Calculations on In5Sb [Cmmm] with r2SCAN yield a cohesive energy of 2.42 eV/atom, a states at Fermi level of 0.51 per eV per atom, an unenhanced Sommerfeld coefficient of 7.20 mJ/(mol K²), a density of 7.04 g/cm³ and a formation energy with spin-orbit coupling of 0.001 eV/atom.
With r2SCAN, we obtain for Sr5Ag2 [C2/c] a cohesive energy of 2.27 eV/atom, a states at Fermi level of 0.85 per eV per atom, an unenhanced Sommerfeld coefficient of 14.07 mJ/(mol K²) and a density of 3.74 g/cm³.
With r2SCAN, we obtain for Sr2Ni3N2 [Cmce] a cohesive energy of 4.41 eV/atom, a states at Fermi level of 0.37 per eV per atom, an unenhanced Sommerfeld coefficient of 6.16 mJ/(mol K²) and a density of 5.19 g/cm³.
Calculations on MnCo3Pt12 [P4/mmm] with r2SCAN yield a cohesive energy of 5.57 eV/atom, a states at Fermi level of 0.82 per eV per atom, an unenhanced Sommerfeld coefficient of 31.0 mJ/(mol K²), a density of 18.27 g/cm³ and a formation energy with spin-orbit coupling of -0.209 eV/atom.
Calculations on Sr2Ir2CuSi3 [Amm2] with r2SCAN yield a cohesive energy of 5.19 eV/atom, a states at Fermi level of 0.42 per eV per atom, an unenhanced Sommerfeld coefficient of 7.92 mJ/(mol K²), a density of 7.76 g/cm³ and a formation energy with spin-orbit coupling of -0.708 eV/atom.
Calculations on V12Zn3Ge [Pmmm] with r2SCAN yield a cohesive energy of 4.13 eV/atom, a states at Fermi level of 0.91 per eV per atom, an unenhanced Sommerfeld coefficient of 34.4 mJ/(mol K²) and a density of 6.65 g/cm³.
With r²SCAN+rVV10, we obtain for LaNpTe6 [Amm2] a cohesive energy of 4.10 eV/atom, a states at Fermi level of 0.43 per eV per atom, an unenhanced Sommerfeld coefficient of 8.08 mJ/(mol K²), a density of 7.51 g/cm³ and a formation energy with spin-orbit coupling of -1.053 eV/atom.
Calculations on Ba13Au2 [P-1] with r2SCAN yield a cohesive energy of 2.45 eV/atom, a states at Fermi level of 0.95 per eV per atom, an unenhanced Sommerfeld coefficient of 33.8 mJ/(mol K²), a density of 3.94 g/cm³ and a formation energy with spin-orbit coupling of -0.233 eV/atom.
With r2SCAN, we obtain for HfTiZn2In [Amm2] a cohesive energy of 3.53 eV/atom, a states at Fermi level of 0.47 per eV per atom, an unenhanced Sommerfeld coefficient of 5.60 mJ/(mol K²), a density of 8.97 g/cm³ and a formation energy with spin-orbit coupling of -0.257 eV/atom.
With r2SCAN, we obtain for AgIn5 [Cmmm] a cohesive energy of 2.45 eV/atom, a states at Fermi level of 0.41 per eV per atom, an unenhanced Sommerfeld coefficient of 5.82 mJ/(mol K²) and a density of 7.79 g/cm³.
With r2SCAN, we obtain for VW2Al [Ama2] a cohesive energy of 6.21 eV/atom, a states at Fermi level of 0.42 per eV per atom, an unenhanced Sommerfeld coefficient of 3.96 mJ/(mol K²), a density of 12.53 g/cm³ and a formation energy with spin-orbit coupling of -0.152 eV/atom.
With r2SCAN, we obtain for BaCa2 [C2/m] a cohesive energy of 2.07 eV/atom, a states at Fermi level of 0.65 per eV per atom, an unenhanced Sommerfeld coefficient of 4.62 mJ/(mol K²) and a density of 2.39 g/cm³.
With r2SCAN, we obtain for TaVRuAl [F-43m] a cohesive energy of 6.19 eV/atom, a states at Fermi level of 0.04 per eV per atom, an unenhanced Sommerfeld coefficient of 0.36 mJ/(mol K²), a density of 9.95 g/cm³ and a formation energy with spin-orbit coupling of -0.563 eV/atom.
Calculations on sulphotsumoite (Bi3Te2S) with r²SCAN+rVV10 yield a cohesive energy of 2.90 eV/atom, a states at Fermi level of 0.03 per eV per atom, an unenhanced Sommerfeld coefficient of 0.48 mJ/(mol K²), a density of 7.80 g/cm³ and a formation energy with spin-orbit coupling of -0.212 eV/atom. In experiments on it, the density is 8.13 g/cm³ (sulphotsumoite, calculated from cell, X-ray).
With r2SCAN, we obtain for TiV4Al5 [P4/mmm] a cohesive energy of 4.45 eV/atom, a states at Fermi level of 0.49 per eV per atom, an unenhanced Sommerfeld coefficient of 11.6 mJ/(mol K²) and a density of 4.35 g/cm³.
Calculations on Hf4NiCuP2 [Pm] with r2SCAN yield a cohesive energy of 6.04 eV/atom, a states at Fermi level of 0.62 per eV per atom, an unenhanced Sommerfeld coefficient of 11.68 mJ/(mol K²), a density of 11.47 g/cm³ and a formation energy with spin-orbit coupling of -0.949 eV/atom.
Calculations on TaNiP8 [P-31c] with r2SCAN yield a cohesive energy of 4.30 eV/atom, a states at Fermi level of 0.38 per eV per atom, an unenhanced Sommerfeld coefficient of 8.9 mJ/(mol K²), a density of 5.32 g/cm³ and a formation energy with spin-orbit coupling of -0.328 eV/atom.
With r²SCAN+rVV10, we obtain for UPoO [P4/nmm] a cohesive energy of 6.01 eV/atom, a states at Fermi level of 0.21 per eV per atom, an unenhanced Sommerfeld coefficient of 1.47 mJ/(mol K²), a density of 10.94 g/cm³ and a formation energy with spin-orbit coupling of -2.169 eV/atom.
Calculations on ZnIn5Ga [C2/c] with r2SCAN yield a cohesive energy of 2.26 eV/atom, a states at Fermi level of 0.40 per eV per atom, an unenhanced Sommerfeld coefficient of 6.58 mJ/(mol K²) and a density of 7.01 g/cm³.
Calculations on CaZnIn5 [P4/mmm] with r2SCAN yield a cohesive energy of 2.45 eV/atom, a states at Fermi level of 0.35 per eV per atom, an unenhanced Sommerfeld coefficient of 5.81 mJ/(mol K²) and a density of 6.46 g/cm³.
Calculations on VZn [Cmme] with r2SCAN yield a cohesive energy of 3.14 eV/atom, a states at Fermi level of 0.49 per eV per atom, an unenhanced Sommerfeld coefficient of 2.32 mJ/(mol K²) and a density of 7.16 g/cm³.
With r2SCAN, we obtain for ordered In0.75Ga0.25 [P4/mmm] a cohesive energy of 2.45 eV/atom, a states at Fermi level of 0.44 per eV per atom, an unenhanced Sommerfeld coefficient of 1.05 mJ/(mol K²) and a density of 7.09 g/cm³.
Calculations on CoIn4 [Im-3m] with r2SCAN yield a cohesive energy of 2.86 eV/atom, a states at Fermi level of 0.48 per eV per atom, an unenhanced Sommerfeld coefficient of 5.60 mJ/(mol K²) and a density of 7.50 g/cm³.
Calculations on Sc2Fe12P7 [Pm] with r2SCAN yield a cohesive energy of 4.73 eV/atom, a states at Fermi level of 0.47 per eV per atom, an unenhanced Sommerfeld coefficient of 23.3 mJ/(mol K²) and a density of 6.31 g/cm³.
With r2SCAN, we obtain for In6Ga5 [C2/m] a cohesive energy of 2.53 eV/atom, a states at Fermi level of 0.41 per eV per atom, an unenhanced Sommerfeld coefficient of 10.6 mJ/(mol K²) and a density of 6.75 g/cm³.
With r2SCAN, we obtain for Y2CoRuSi2 [P-4m2] a cohesive energy of 5.56 eV/atom, a states at Fermi level of 0.43 per eV per atom, an unenhanced Sommerfeld coefficient of 6.06 mJ/(mol K²) and a density of 6.00 g/cm³.
Calculations on Ti4Mn3Pt [Pmmm] with r2SCAN yield a cohesive energy of 4.64 eV/atom, a states at Fermi level of 0.45 per eV per atom, an unenhanced Sommerfeld coefficient of 8.56 mJ/(mol K²), a density of 8.27 g/cm³ and a formation energy with spin-orbit coupling of -0.374 eV/atom.
Calculations on NbV5Ru6 [Cmmm] with r2SCAN yield a cohesive energy of 5.92 eV/atom, a states at Fermi level of 1.00 per eV per atom, an unenhanced Sommerfeld coefficient of 28.4 mJ/(mol K²) and a density of 9.50 g/cm³.
With r2SCAN, we obtain for NbNiP8 [P-31c] a cohesive energy of 4.17 eV/atom, a states at Fermi level of 0.25 per eV per atom, an unenhanced Sommerfeld coefficient of 6.0 mJ/(mol K²) and a density of 4.33 g/cm³.
With r2SCAN, we obtain for Mn3Cu4Ge2 [P-62m] a cohesive energy of 3.73 eV/atom, a states at Fermi level of 0.24 per eV per atom, an unenhanced Sommerfeld coefficient of 5.13 mJ/(mol K²) and a density of 7.84 g/cm³.
Calculations on In8Bi [I4/mmm] with r2SCAN yield a cohesive energy of 2.35 eV/atom, a states at Fermi level of 0.47 per eV per atom, an unenhanced Sommerfeld coefficient of 10.08 mJ/(mol K²), a density of 7.60 g/cm³ and a formation energy with spin-orbit coupling of 0.037 eV/atom.
Calculations on CePt2Sn2 [P4/nmm] with r2SCAN yield a cohesive energy of 5.28 eV/atom, a states at Fermi level of 0.58 per eV per atom, an unenhanced Sommerfeld coefficient of 6.80 mJ/(mol K²), a density of 11.33 g/cm³ and a formation energy with spin-orbit coupling of -0.886 eV/atom. As measured, CePt2Sn2 (phase not stated) has a Sommerfeld coefficient of 3500 mJ/(mol K²) (above the Neel temperature).